[HSE06 + spin-orbit coupling] S1 Se1 Zr1 (space group P3m1), conduction-band electrons: Seebeck coefficient at 300 K (doping 1e+18 per cm³) = -590 μV/K, Seebeck coefficient at 300 K (doping 1e+19 per cm³) = -393 μV/K, Seebeck coefficient at 300 K (doping 1e+20 per cm³) = -206 μV/K, Seebeck coefficient at 300 K (doping 1e+21 per cm³) = -79 μV/K
[r²SCAN] K1 O6 Te1 V1 (space group P-31c): formation energy = -1.83 eV/atom
[r²SCAN] magnesium vanadium germanide MgVGe (space group P4/nmm) (remark: The state that began with all its spins parallel has lost its moments, and lies 51 meV per spin above this order in r2SCAN, which is far less than parallel spins do in the model. So its spins don't follow the model, and none of these values can be relied on): mean field temperature = 325 K, Curie Weiss temperature = -610 K, magnon bandwidth = 331 meV, fastest magnon speed = 130 km/s, slowest magnon speed = 67 km/s
[r²SCAN] Nb4Mo3Ru intermetallic (space group Pmmm): volume = 16.5 Å³/atom
[r²SCAN] Na2PtSe2 (space group Cmc21), (010) surface, ending in Se over Na: outer atoms move out from slab middle (Se) = 0.21 Å
[r²SCAN] BaAu4Zn6 (space group P-6m2): states at Fermi level with spin-orbit coupling = 0.43 per eV per atom
[r²SCAN+rVV10, harmonic] strontium platinum arsenide SrPtAs (space group P2_13): lowest phonon among the waves that double the cell (negative if imaginary) by r2SCAN = 38 cm⁻¹, highest phonon at Γ without the LO shift by r2SCAN = 253 cm⁻¹, lowest optical phonon at Γ (negative if imaginary) by r2SCAN = 51 cm⁻¹, mean phonon frequency by r2SCAN = 130 cm⁻¹, zero-point energy by r2SCAN = 24.1 meV per atom, ratio of the lowest phonon gap's upper edge to its lower by r2SCAN with dispersion forces (1 if there is no gap) = 1.08
[r²SCAN+rVV10] Tl2YAcSe4 (space group P2/m): electron density of states mass = 1.3 m_e, effective density of conduction states at 300 K = 3.6e+19 per cm³, distance to the next conduction band = 0.06 eV, hole mass = 0.32 m_e, hole density of states mass = 0.33 m_e, effective density of valence states at 300 K = 4.8e+18 per cm³
[r²SCAN] LaAu2InGa (space group P4/nmm): nearest neighbours (Au–Ga) = 2.59 Å, nearest neighbours (Au–In) = 2.67 Å, nearest neighbours (La–Ga) = 3.42 Å
[BEEF-vdW] Al1 In1 Mg1 O6 Si1 (space group R3): formation energy = -2.51 eV/atom
[GGA-PBEsol] Cs1 Sb1 Te2 (space group R3m) (remark: doubtful): static dielectric constant = 34.0
[HSE06] zinc zirconium oxide Zn6ZrO8 (space group Fm-3m): calculated smallest direct gap = 2.973 eV
[r²SCAN + spin-orbit coupling] FeNiPt2 intermetallic (space group Pmmm): orbital moments (spins along b, Ni) = 0.054 μB
[r²SCAN+rVV10] C15H11AgCl3N5O3 (space group P-1): electron mass within layers = 4.5 m_e, electron density of states mass = 4.4 m_e, effective density of conduction states at 300 K = 2.3e+20 per cm³, distance to the next conduction band = 0.03 eV, hole mass within layers = 47 m_e, hole density of states mass = 13 m_e
[r²SCAN+rVV10] As2 La6 P3 S1 (space group C2/m): field gradient Vzz (As) = 0.60 ×10²¹ V/m², field gradient's asymmetry (As) = 0.05, quadrupole coupling size (As) = 4.52 MHz, highest NQR line (As) = 2.26 MHz, field gradient Vzz (S) = -0.60 ×10²¹ V/m², field gradient's asymmetry (S) = 0.70
[r²SCAN] P1 Sb2 Sc6 (space group P-62m): colour CIELAB (L*) = 70, colour CIELAB (a*) = 9, colour CIELAB (b*) = 5, colour CIELAB (C*) = 10